First-principles data

Calculations on monoclinic Au5In in #12 with r2SCAN meta-GGA yield a G of 15.8 GPa, a Young's modulus E of 45.7 GPa, a Poisson ratio of 0.44, a calculated density of 16.8 g cm⁻³, an incompressibility K of 136 GPa and a universal anisotropy index A^U of 0.97.
Calculations on monoclinic SrLa2Ni4Ga2 in #12 with r2SCAN meta-GGA yield a G of 24.3 GPa, a Young's modulus E of 65.9 GPa, a Poisson ratio of 0.36, a calculated density of 6.87 g cm⁻³, an incompressibility K of 76.8 GPa and a universal anisotropy index A^U of 1.4.
Calculations on trigonal Sr2PdAl6 in #164 with r2SCAN meta-GGA yield a G of 25.0 GPa, a Young's modulus E of 66.1 GPa, a Poisson ratio of 0.32, a calculated density of 3.86 g cm⁻³, an incompressibility K of 60.6 GPa and a universal anisotropy index A^U of 2.1.
Calculations on tetragonal CrRh6Al in #123 with r2SCAN meta-GGA yield a G of 123 GPa, a Young's modulus E of 316 GPa, a Poisson ratio of 0.28, a calculated density of 10.7 g cm⁻³, an incompressibility K of 238 GPa and a universal anisotropy index A^U of 0.87.
Calculations on Ag2MnAlTe4 in I-4 with r2SCAN+rVV10 yield a G of 8.7 GPa, a Young's modulus E of 24.5 GPa, a Poisson ratio of 0.41, a calculated density of 5.53 g cm⁻³, an incompressibility K of 47.4 GPa and a universal anisotropy index A^U of 1.2.
With r2SCAN meta-GGA, we obtain for monoclinic Nb2VCrAs4 in #10 a G of 78 GPa and a Young's modulus E of 192 GPa.
Calculations on CaZn11 in I41/amd with r2SCAN meta-GGA yield a G of 54.3 GPa, a Young's modulus E of 134 GPa, a Poisson ratio of 0.24, a calculated density of 6.78 g cm⁻³, an incompressibility K of 85.0 GPa and a universal anisotropy index A^U of 0.09.
With r2SCAN+U, we obtain for monoclinic Tl4Ni7(PO4)6 in #8 a G of 48.3 GPa, a Young's modulus E of 125 GPa, a Poisson ratio of 0.29, a calculated density of 5.96 g cm⁻³, an incompressibility K of 99.8 GPa and a universal anisotropy index A^U of 0.15.